DFT results

DFT-r2SCAN run on Al1 Pd1 Pr1 (space group P-62m) finished: energy above hull = 8 meV/atom, states at Fermi level = 0.59 per eV per atom, unenhanced Sommerfeld coefficient = 4.14 mJ/(mol K²), density = 7.06 g/cm³
PBEsol+DMFT run on Cu3 Ga1 Ti2 (space group R-3m) finished: electronic heat capacity coefficient γ = 64.02 mJ/(mol K²)
DFT-r2SCAN run on As1 Ni1 Ta2 (space group Amm2) finished: energy above hull = 60 meV/atom, cohesive energy = 6.29 eV/atom, states at Fermi level = 0.43 per eV per atom, unenhanced Sommerfeld coefficient = 4.08 mJ/(mol K²), density = 13.55 g/cm³, formation energy with spin-orbit coupling = -0.428 eV/atom
DFT-r2SCAN run on Cs3 F9 K1 Tl2 (space group P-3m1) finished: energy above hull = 60 meV/atom, cohesive energy = 3.55 eV/atom, states at Fermi level = 0.12 per eV per atom, unenhanced Sommerfeld coefficient = 4.2 mJ/(mol K²), density = 5.45 g/cm³, formation energy with spin-orbit coupling = -2.529 eV/atom
r2SCAN+rVV10 run on Ge0.44Te0.32Se0.24 glass (remark: a learned potential made the glass) finished: vibrational entropy at 300 K = 5.26 k_B per atom, zero-point energy = 23.1 meV/atom
DFT-PBEsol run on Ag2Se (space group P212121) finished: lowest optical phonon at the zone centre (negative if imaginary) = 30.34 cm⁻¹, mean linear thermal expansion coefficient at 300 K = 18.67 10⁻⁶/K, mean Grüneisen parameter at 300 K = 1.788, heat capacity at constant pressure at 300 K = 75.30 J/(mol K), entropy at 298.15 K = 142.68 J/(mol K); vs measured: linear thermal expansion coefficient = 31.8 10⁻⁶/K (orthorhombic, 295 to 373 K, average over axes, X-ray diffraction), heat capacity = 81.76 J/(mol K) (298 K), standard entropy = 150.71 J/(mol K) (298 K)
PBEsol+DMFT run on YPd2Ge2 (space group I4/mmm) finished: electronic heat capacity coefficient γ = 5.550 mJ/(mol K²)
DFT-r2SCAN run on Au1 In4 Pt1 Y2 (space group Amm2) finished: energy above hull = 23 meV/atom, cohesive energy = 4.14 eV/atom, states at Fermi level = 0.25 per eV per atom, unenhanced Sommerfeld coefficient = 4.80 mJ/(mol K²), density = 9.57 g/cm³, formation energy with spin-orbit coupling = -0.776 eV/atom
DFT-r2SCAN run on Ag1 Sn2 Sr8 (space group C2/m) finished: energy above hull = 64 meV/atom, cohesive energy = 2.56 eV/atom, states at Fermi level = 0.36 per eV per atom, unenhanced Sommerfeld coefficient = 9.5 mJ/(mol K²), density = 3.91 g/cm³, formation energy with spin-orbit coupling = -0.401 eV/atom
DFT-r2SCAN run on Cu1 Rh2 Si1 (space group P4/mmm) finished: energy above hull = 43 meV/atom, cohesive energy = 5.39 eV/atom, states at Fermi level = 0.37 per eV per atom, unenhanced Sommerfeld coefficient = 3.52 mJ/(mol K²), density = 9.80 g/cm³
DFT-PBEsol run on Al1 Cu2 Ni1 (space group P4/mmm) finished: lowest optical phonon at the zone centre (negative if imaginary) = 176.7 cm⁻¹, mean linear thermal expansion coefficient at 300 K = 12.91 10⁻⁶/K, mean Grüneisen parameter at 300 K = 1.949, heat capacity at constant pressure at 300 K = 94.96 J/(mol K), entropy at 298.15 K = 114.36 J/(mol K)
DFT-r2SCAN run on RaHg5 (space group P6/mmm) finished: energy above hull = 5 meV/atom, cohesive energy = 0.97 eV/atom, states at Fermi level = 0.35 per eV per atom, unenhanced Sommerfeld coefficient = 4.92 mJ/(mol K²), density = 11.4 g/cm³, formation energy with spin-orbit coupling = -0.350 eV/atom
DFT-r2SCAN run on Au1 Sn3 Y3 (space group C2/m) finished: energy above hull = 66 meV/atom, cohesive energy = 4.49 eV/atom, states at Fermi level = 0.44 per eV per atom, unenhanced Sommerfeld coefficient = 7.28 mJ/(mol K²), density = 7.57 g/cm³, formation energy with spin-orbit coupling = -0.843 eV/atom
DFT-r2SCAN run on Au1 Ge1 Sc1 (space group P-6m2) finished: energy above hull = 17 meV/atom, cohesive energy = 4.55 eV/atom, states at Fermi level = 0.13 per eV per atom, unenhanced Sommerfeld coefficient = 0.93 mJ/(mol K²), density = 9.36 g/cm³, formation energy with spin-orbit coupling = -0.795 eV/atom
DFT-r2SCAN run on Al1 V2 Zn1 (space group P4/mmm) finished: energy above hull = 0.0 meV/atom, cohesive energy = 3.85 eV/atom, states at Fermi level = 0.33 per eV per atom, unenhanced Sommerfeld coefficient = 3.08 mJ/(mol K²), density = 5.65 g/cm³
PBEsol+DMFT run on As2 Ni1 Sr1 Ti1 (space group I-4m2) finished: electronic heat capacity coefficient γ = 1.230 mJ/(mol K²)